## SrMgAsF (P4/nmm)
DFT (r2SCAN) results
energy above hull: 19 meV/atom
cohesive energy: 4.11 eV/atom
density: 4.11 g/cm³

## V3Ta4 (#191)
PET-MAD-S 1.6 (machine-learned potential) results
shear modulus (Hill average): 81.96 GPa
Young's modulus (Hill average): 211.0 GPa
elastic constant C11: 270.7 GPa
elastic constant C12: 137.2 GPa
elastic constant C13: 92.04 GPa
elastic constant C33: 302.9 GPa

## ZnBeTe2 (R3m)
r2SCAN+rVV10 results
remark: without LO-TO splitting
top optical phonon: 463 cm⁻¹

## NiCo2Fe3Mn6 (#8), +0.5% biaxial strain in the (001) plane
hybrid DFT (HSE06) results
density of states within about 0.4 eV of the Fermi level: 0.750 states/eV per atom
energy relative to the unstrained cell: 0.924 meV/atom
mean in-plane stress, positive in tension: 2.884 GPa

## AlN, Zn substitutional on Al complexed with an O substitutional on N (Zn_Al–O_N)
hybrid DFT (HSE06) results
transition level above valence band (+1/0): 0.21 eV
transition level below conduction band (+1/0): 5.39 eV

## WMoTe2Se2 (P-6m2)
r2SCAN+rVV10 shifted to the HSE06 gap results
refractive index at 589 nm (across c): 4.82
refractive index at 589 nm (along c): 3.80

## Ga3Pt12Mn (#123)
DFT (r2SCAN) results
electrons per atom (filled shells, Mn 3d): 5.5
band centre from the Fermi level (filled shells, Mn 3d): -2.86 eV
electrons per atom (filled shells, Pt 5d): 8.9
band centre from the Fermi level (filled shells, Pt 5d): -3.48 eV
electrons per atom (filled shells, Ga 4s): 1.3
band centre from the Fermi level (filled shells, Ga 4s): -6.88 eV

## MgBiO3 (#148)
r2SCAN shifted to the HSE06 gap results
refractive index at 589 nm (across c): 3.25
refractive index at 589 nm (along c): 2.77